DFT results

Calculations on Ti8SiC3 in R-3m, rhombohedral with PET-OMat-S (machine-learned potential) yield a cell volume V (hexagonal axes) of 533.9 Å³ and a number of formula units Z of 3. Calculations on AuCuGa2Te4 in I-42m, tetragonal with HISS yield a conventional cell volume of 452.8 Å³ and a number of atoms in the cell of 16. Calculations on zinc silicon nitride in R-3m, rhombohedral with DFT-PBE yield a unit-cell volume (hexagonal axes, Z = 3) of 105.7 Å³. With SevenNet-0 (machine-learned potential), we obtain for IrCu12Ga3 in P4/mmm, tetragonal a unit-cell volume of 201.7 Å³, a number of atoms in the cell of 16 and a volume per atom of 12.61 Å³. Calculations on 1T-ZrSe2 in P-3m1 with revPBE+D3 yield a unit cell volume of 70.35 Å³ and a number of formula units Z of 1. Calculations on Ti2N2O in Cmc21, orthorhombic with DFT-PBEsol yield a cell volume (20 atoms) of 324.8 Å³. With DFT (LDA), we obtain for half-Heusler ScAuSn in F-43m a cell volume V of 256.9 Å³, a number of atoms in the cell of 12 and a volume per atom of 21.41 Å³. Calculations on TaIrSi in Pnma, orthorhombic with PET-MAD-S 1.6 (machine-learned potential) yield a unit cell volume of 175.1 Å³, a number of formula units Z of 4 and a volume per atom of 14.59 Å³. With DFT (r2SCAN), we obtain for Ag2ZnSiO4 in P42/nnm, tetragonal a cell volume of 223.0 Å³, a number of atoms in the cell of 16 and a volume per atom of 13.94 Å³. With Stillinger-Weber (force field), we obtain for Cd3ZnTe2Se2 in Cmm2, orthorhombic a cell volume of 469.4 Å³ and a number of atoms in the cell of 16. With DFT (r2SCAN), we obtain for Ti6RhAu in Pm-3, cubic a cell volume (8 atoms) of 129.2 Å³. With DFT (r2SCAN), we obtain for dolomite-type MgSn(BO3)2 a unit cell volume (hexagonal axes, Z = 3) of 287.7 Å³ and a volume per atom of 9.590 Å³. Calculations on RbPaF6 in Cmme, orthorhombic with DFT (r2SCAN) yield a unit-cell volume (32 atoms) of 576.0 Å³. With DFT (r2SCAN), we obtain for Sc2VMo2C5 in P63/mmc a unit cell volume (20 atoms) of 214.2 Å³ and a volume per atom of 10.71 Å³. Calculations on CsHBr2 in I4/mcm, tetragonal with DFT-PBEsol yield a unit cell volume of 536.4 Å³ and a number of formula units Z of 4. Calculations on In4GaSb5 in R3m, rhombohedral with DFT-PBE yield a unit-cell volume (hexagonal axes) of 1057 Å³ and a number of formula units Z of 3. Calculations on ScTaGa2 in Pmm2, orthorhombic with DFT-PBEsol yield a conventional cell volume of 70.87 Å³ and a number of formula units Z of 1. Calculations on Cd2Al2O5 in R3m, rhombohedral with DFT-PBEsol yield a unit-cell volume (hexagonal axes, 27 atoms) of 317.1 Å³. With DFT (r2SCAN), we obtain for Pd2Pt6Zn in P42/mnm, tetragonal a volume of the conventional unit cell of 269.1 Å³, a number of formula units Z of 2 and a volume per atom of 14.95 Å³. Calculations on C10H6Ag2N10O6 in C2/c, monoclinic with r2SCAN+rVV10 yield a unit cell volume (136 atoms) of 1482 Å³ and a volume per atom of 10.90 Å³. Calculations on Nb3Mo2Cu in P4/mmm, tetragonal with DFT (r2SCAN) yield a unit cell volume (Z = 1) of 96.85 Å³. Calculations on Ba5NiPd3Zn in Cmc21, orthorhombic with DFT (r2SCAN) yield a cell volume (Z = 4) of 1263 Å³. Calculations on Cu4Ge3O8 in R-3m, rhombohedral with DFT (r2SCAN) yield a cell volume V (hexagonal axes) of 489.1 Å³ and a number of atoms in the cell of 45. With GFN1-xTB (tight binding), we obtain for WMoS2Se2 in Pm (remark: doubtful: it relaxed to a cell whose proportions differ from the given one's by over 8%) a unit cell volume (6 atoms) of 108.2 Å³ and a volume per atom of 18.03 Å³. Calculations on Hf3ZrS5Se3 in Cm, monoclinic with r2SCAN+D3(BJ)-ATM yield a volume of the unit cell of 572.4 Å³ and a number of atoms in the cell of 24. With SevenNet-0 (machine-learned potential), we obtain for Th8Cd3Cu in P422 a unit cell volume (12 atoms) of 349.4 Å³ and a volume per atom of 29.12 Å³. With DFT (r2SCAN), we obtain for NiOsF6 in R-3, rhombohedral a conventional cell volume (hexagonal axes) of 292.6 Å³, a number of formula units Z of 3 and a volume per atom of 12.19 Å³. With DFT-PBE, we obtain for niobium mononitride in Fm-3m, cubic a unit cell volume of 86.40 Å³ and a number of atoms in the cell of 8. Calculations on Pt3IrAl4 in R3 with DFT-PBE yield a unit-cell volume (hexagonal axes, Z = 3) of 353.6 Å³. Calculations on ScTaF8 in P-1, triclinic with r2SCAN+rVV10 yield a cell volume V (20 atoms) of 231.6 Å³. With DFT-PBEsol, we obtain for Re3FeB4 in Pm, monoclinic a conventional cell volume (Z = 1) of 75.14 Å³. Calculations on Bi15Mg32NbO72 in P3, trigonal with DFT (r2SCAN) yield a unit cell volume of 1373 Å³ and a number of formula units Z of 1.